DFT results

Q: What does r2SCAN with HSE06 band edges give for the Eu_Li defect in Li4Ta3NbO12 (R3) (3a position (0, 0, 0), optimal growth conditions for forming this defect) (remark: further charges may be stable)?
A: The formation energy with Fermi level at valence band top (charge +3) is -6.54 eV, the formation energy with Fermi level at valence band top (charge +2) is -5.79 eV and the formation energy with Fermi level at valence band top (charge +1) is -2.45 eV.

Q: What does M06-SX give for Ta3Sn (Pm-3n) (at 8 GPa)?
A: The theoretical band gap is 0.00 eV.
In the lab, Ta3Sn (A15, Pm-3n) at ambient pressure shows a band gap of 0 eV (a metal, no gap).

Task: estimate the r2SCAN+rVV10 result for BaZnPb (P63/mmc).
Answer: density 7.04 g/cm³, energy above competing phases 28 meV/atom, cohesive energy 2.88 eV/atom and states at Fermi level 0.14 per eV per atom

Q: What does r²SCAN give for TlKIn2O2 (Cm) (pressurized to 2 GPa)?
A: The volume is 21.1 Å³ per atom.

Task: estimate the r²SCAN result for YSc4Mg2 (Cmmm).
Answer: states at the Fermi level per eV per atom of its element (Y 4d) 0.87 and states at the Fermi level per eV per atom of its element (Sc 3d) 0.92

Task: estimate the r2SCAN+rVV10 result for Cs2Lu2Sb2S (I4/mmm).
Answer: colour CIELAB (L*) 61, colour CIELAB (a*) 2, colour CIELAB (b*) -4 and colour CIELAB (C*) 5

Task: estimate the HSE06 result for Sr8AlRh3O16 (I-42m).
Answer: theoretical band gap 0.00 eV

Q: What does r²SCAN give for La3Ni2Pd2Ge4 (Immm)?
A: The electrons per atom (filled shells, Pd 4d) is 9.3, the band centre from the Fermi level (filled shells, Pd 4d) is -3.37 eV, the electrons per atom (filled shells, Ge 4s) is 1.4, the band centre from the Fermi level (filled shells, Ge 4s) is -8.80 eV, the electrons per atom (filled shells, Ge 4p) is 3.0 and the band centre from the Fermi level (filled shells, Ge 4p) is -2.77 eV.

Task: estimate the r²SCAN result for the (110) surface of RuRh2Pd (P4/mmm) (5.7 Å film) (remark: doubtful).
Answer: density of states within about 0.2 eV of the Fermi level 1.212 states/eV per atom

Q: What does r2SCAN+U with independent particles and r2SCAN+U's gap, at long wavelengths give for AlCr12Rh7O48 (R3)?
A: The long-wave birefringence by independent particles is 0.019 and the long-wave refractive index by independent particles is 2.94.

Q: What does r2SCAN with spin–orbit coupling give for holes in Zr2FePtSb2 (I-42d) (remark: The undoped crystal's own electrons and holes change the coefficient by 10 μV/K or more up to 10¹⁸ per cm³ at 900 K, and the second set's often at heavier doping and lower temperature too. Those values hang on the gap, and on giving electrons and holes the same relaxation time. HSE06 gives these bands a gap of 1.54 eV)?
A: The highest power factor over relaxation time (300 K) is 24 ×10¹⁰ W/(m K² s), the highest power factor over relaxation time (600 K) is 54 ×10¹⁰ W/(m K² s) and the highest power factor over relaxation time (900 K) is 68 ×10¹⁰ W/(m K² s).

Q: What does r²SCAN give for Nb14FeIr (P4/mmm)?
A: The plasma frequency is 6.06 eV, the rms Fermi velocity is 5.49 ×10⁵ m/s, the resistivity times mean free path is 7.97 ×10⁻¹⁶ Ω m², the lowest plasma frequency is 5.92 eV, the highest plasma frequency is 6.13 eV and the resistivity times mean free path along best axis is 7.79 ×10⁻¹⁶ Ω m².